First-principles data

GaS₄Sb (P2/m) was studied in r²SCAN+rVV10, where its calculated density equals 4.14 g/cc, its E_hull (compound itself excluded from the hull) equals 98 meV atom⁻¹ and its cohesive energy Ec equals 3.40 eV/atom.
amorphous Si₀.₆₅B₀.₂₉Y₀.₀₆O₀.₉₅N₀.₅₈ was studied in r²SCAN+rVV10 (remark: a learned potential made the glass), where its mass density (ρ) equals 2.663 g/cc, its Young modulus equals 111.677 GPa, its average coordination number of the cations equals 3.845, its average nearest-neighbor bond length equals 1.688 angstrom and its ΔEf equals -2.123 eV/atom.
AlCo₇ (Fm3̄m) ((001)-plane biaxial strain: -0.8%) was studied in r2SCAN, where its calculated density equals 8.242 g/cc, its mean nearest-neighbour distance equals 2.484 angstrom, its shortest bond length from Co to its first coordination sphere equals 2.484 angstrom, its maximum distance from Co to its first-shell neighbors equals 2.511 angstrom and its lattice strain perpendicular to the (001) planes equals 1.289 %.
Within r2SCAN, FeCu4ZnAl2 (P4/mmm) is found to have a calculated density of 7.13 g/cc.
MgCrV(PO4)2F2 (P-1) was studied in r²SCAN+U, where its calculated density equals 3.39 g/cc and its E_hull (compound itself excluded from the hull) equals 39 meV atom⁻¹.
AuNbSbTe₄ (Cmcm) was studied in r²SCAN+rVV10, where its calculated density equals 7.43 g/cc, its E_hull (compound itself excluded from the hull) equals 85 meV atom⁻¹, its cohesive energy Ec equals 3.56 eV/atom and its DOS(EF) equals 0.39 per eV per atom.
NiTeO₃ (nickel(II) tellurite) (Pnma) was studied in r²SCAN+U, where its calculated density equals 6.63 g/cc and its E_hull (compound itself excluded from the hull) equals 44 meV atom⁻¹.
Within r²SCAN+U+rVV10, I₆NpV (P3̄1m) is found to have a calculated density of 5.42 g/cc and an energy of formation including the spin-orbit interaction of -0.958 eV/atom.
Ga₂Sn₃Sr (Pmn2₁) was studied in r2SCAN, where its calculated density equals 5.82 g/cc, its E_hull (compound itself excluded from the hull) equals -14 meV atom⁻¹, its cohesive energy Ec equals 3.24 eV/atom and its DOS(EF) equals 0.01 per eV per atom.
Within r2SCAN, Ca₂SiZn₅ (Cmcm) is found to have a calculated density of 4.77 g/cc, an E_hull (compound itself excluded from the hull) of 44 meV atom⁻¹, a cohesive energy Ec of 2.35 eV/atom and a DOS(EF) of 0.52 per eV per atom.
Within r2SCAN, GaKMn₄Se₂ (P4/mmm) is found to have a calculated density of 4.62 g/cc, an E_hull (compound itself excluded from the hull) of 84 meV atom⁻¹ and a cohesive energy Ec of 3.37 eV/atom.
amorphous Si32Ge25Se43 was studied in r²SCAN+rVV10 (remark: a learned potential made the glass), where its mass density (ρ) equals 3.90 g/cc.
Within r2SCAN, InNb₂Pd (Fm3̄m) is found to have a calculated density of 9.32 g/cc, an E_hull (compound itself excluded from the hull) of 437 meV atom⁻¹, a cohesive energy Ec of 4.72 eV/atom and a DOS(EF) of 1.16 per eV per atom.
Within r²SCAN+rVV10, ClF₂Gd₂O₃Y (P3̄m1) is found to have a calculated density of 6.25 g/cc, an E_hull (compound itself excluded from the hull) of 16 meV atom⁻¹ and a cohesive energy Ec of 6.68 eV/atom.
Within r2SCAN, GeNbO (I4/mmm) is found to have a calculated density of 7.52 g/cc, an E_hull (compound itself excluded from the hull) of 404 meV atom⁻¹, a cohesive energy Ec of 5.54 eV/atom and a DOS(EF) of 0.21 per eV per atom.
Within HSE06, BaMn₂O₈Sr₂ (R3m) is found to have a calculated density of 4.850 g/cc, a mean nearest-neighbour distance of 1.866 angstrom, a unit-cell parameter a of 5.623 angstrom, a lattice parameter c of 20.65 angstrom, an average distance between Ba and its 6 nearest neighbours of 2.748 angstrom and an average distance between Sr and its 6 nearest neighbours of 2.691 angstrom.